Within r2SCAN+rVV10 with HSE06 band edges, a WSe₂ (0001)/As₂Se₃ (010) heterostructure is found to have a valence band lineup (WSe₂ measured from As₂Se₃) of 0.491 eV and a conduction band lineup (WSe₂ measured from As₂Se₃) of -0.0583 eV. Within r2SCAN+rVV10 with HSE06 band edges, Pm-3m KMgF3(100) on I41/a SrMoO4(001) is found to have a valence band lineup (KMgF₃ measured from SrMoO₄) of -0.663 eV and a conduction band lineup (KMgF₃ measured from SrMoO₄) of 3.95 eV. a trigonal Si₃N₄ (101̄0)/GaAs (110) heterostructure was studied in r2SCAN+rVV10 with HSE06 band edges, where its valence band lineup (Si₃N₄ measured from GaAs) equals -1.75 eV and its conduction band lineup (Si₃N₄ measured from GaAs) equals 3.08 eV. an AuI (001)/YVO₄ (110) heterostructure was studied in r2SCAN+rVV10 with HSE06 band edges, where its valence band lineup (AuI measured from YVO₄) equals 3.59 eV and its conduction band lineup (AuI measured from YVO₄) equals 1.24 eV. P-3m1 Ac2O3(0001) on P-3m1 CaCd2Sb2(0001) was studied in r2SCAN+rVV10 with HSE06 band edges, where its valence band lineup (Ac₂O₃ measured from CaCd₂Sb₂) equals -2.50 eV and its conduction band lineup (Ac₂O₃ measured from CaCd₂Sb₂) equals 1.81 eV. Within r2SCAN+rVV10 with HSE06 band edges, a Ba₃W₂O₉ (011̄2)/AlNbO₄ (110) heterostructure is found to have a valence band lineup (Ba₃W₂O₉ measured from AlNbO₄) of -0.258 eV and a conduction band lineup (Ba₃W₂O₉ measured from AlNbO₄) of -0.450 eV. a MnSe (100)/Cu₃TaSe₄ (100) heterostructure was studied in r2SCAN+rVV10 with HSE06 band edges, where its valence band lineup (MnSe measured from Cu₃TaSe₄) equals 0.979 eV and its conduction band lineup (MnSe measured from Cu₃TaSe₄) equals 0.782 eV. Within r2SCAN+rVV10 with HSE06 band edges, an Ag₂GeS₃ (100)/In₂Se₃ (101̄0) heterostructure is found to have a valence band lineup (Ag₂GeS₃ measured from In₂Se₃) of -0.21 eV and a conduction band lineup (Ag₂GeS₃ measured from In₂Se₃) of -0.45 eV. a ZnSnSb₂ (100)/cubic CdSe (100) heterostructure, fit 3 was studied in r2SCAN+rVV10 (remark: not checked against measurements), where its valence band lineup (ZnSnSb₂ measured from CdSe) equals 1.69 eV and its conduction band lineup (ZnSnSb₂ measured from CdSe) equals 0.83 eV. Within r2SCAN+rVV10 with HSE06 band edges, a NaCl (100)/CoAsS (010) heterostructure is found to have a valence band lineup (NaCl measured from CoAsS) of -2.23 eV and a conduction band lineup (NaCl measured from CoAsS) of 2.67 eV. a MgF₂ (101)/CaAl₄O₇ (100) heterostructure was studied in r2SCAN+rVV10 with HSE06 band edges, where its valence band lineup (MgF₂ measured from CaAl₄O₇) equals -2.35 eV and its conduction band lineup (MgF₂ measured from CaAl₄O₇) equals 1.40 eV. a TlSbTe₂ (0001)/GdNbO₄ (221̄) heterostructure was studied in r2SCAN+rVV10 with HSE06 band edges (remark: 4f levels left out), where its valence band lineup (TlSbTe₂ measured from GdNbO₄) equals 3.82 eV and its conduction band lineup (TlSbTe₂ measured from GdNbO₄) equals -1.25 eV. a GaP (110)/NiF₂ (110) heterostructure, fit 2 was studied in r2SCAN+rVV10 with HSE06 band edges, where its valence band lineup (GaP measured from NiF₂) equals 3.12 eV and its conduction band lineup (GaP measured from NiF₂) equals -0.656 eV. Within r2SCAN+rVV10 with HSE06 band edges, Pnma SrTa2O6(001) on Pa-3 SrN2O6(110) is found to have a valence band lineup (SrTa₂O₆ measured from SrN₂O₆) of 0.72 eV and a conduction band lineup (SrTa₂O₆ measured from SrN₂O₆) of -0.26 eV. a GeF₂ (100)/polar orthorhombic ZrO₂ (100) heterostructure was studied in r2SCAN+rVV10 with HSE06 band edges, where its valence band lineup (GeF₂ measured from ZrO₂) equals 1.66 eV and its conduction band lineup (GeF₂ measured from ZrO₂) equals 1.30 eV. a GaP (110)/BaCu₂O₂ (001) heterostructure was studied in r2SCAN+rVV10 with HSE06 band edges, where its valence band lineup (GaP measured from BaCu₂O₂) equals -0.14 eV and its conduction band lineup (GaP measured from BaCu₂O₂) equals -0.51 eV. a rhombohedral BaTiO₃ (112̄0)/SnS (100) heterostructure was studied in r2SCAN+rVV10 with HSE06 band edges, where its valence band lineup (BaTiO₃ measured from SnS) equals -2.77 eV. a NaAlF₄ (010)/In₂O₃ (110) heterostructure was studied in r2SCAN+rVV10 with HSE06 band edges, where its valence band lineup (NaAlF₄ measured from In₂O₃) equals -3.32 eV and its conduction band lineup (NaAlF₄ measured from In₂O₃) equals 3.37 eV. a RuAs₂ (010)/AlP (110) heterostructure was studied in r2SCAN+rVV10 with HSE06 band edges, where its valence band lineup (RuAs₂ measured from AlP) equals 0.13 eV and its conduction band lineup (RuAs₂ measured from AlP) equals -1.13 eV. a Sr₂Nb₂O₇ (010)/AlP (110) heterostructure was studied in r2SCAN+rVV10 with HSE06 band edges, where its valence band lineup (Sr₂Nb₂O₇ measured from AlP) equals -3.31 eV and its conduction band lineup (Sr₂Nb₂O₇ measured from AlP) equals -1.52 eV. Cmc21 Rb2S3(110) on Pnma SrV2O6(100) was studied in r2SCAN+rVV10 with HSE06 band edges, where its valence band lineup (Rb₂S₃ measured from SrV₂O₆) equals 3.26 eV and its conduction band lineup (Rb₂S₃ measured from SrV₂O₆) equals 1.45 eV. a LaSF (001)/BaSnO₃ (100) heterostructure was studied in r2SCAN+rVV10 with HSE06 band edges, where its valence band lineup (LaSF measured from BaSnO₃) equals 0.811 eV and its conduction band lineup (LaSF measured from BaSnO₃) equals 0.580 eV. a NaLuS₂ (101̄1)/hexagonal CdS (112̄0) heterostructure was studied in r2SCAN+rVV10 with HSE06 band edges, where its valence band lineup (NaLuS₂ measured from CdS) equals -0.13 eV and its conduction band lineup (NaLuS₂ measured from CdS) equals 0.92 eV. Within r2SCAN+rVV10 with HSE06 band edges, a GaPO₄ (0001)/BaCu₂Se₂ (001) heterostructure is found to have a valence band lineup (GaPO₄ measured from BaCu₂Se₂) of -3.61 eV and a conduction band lineup (GaPO₄ measured from BaCu₂Se₂) of 1.41 eV.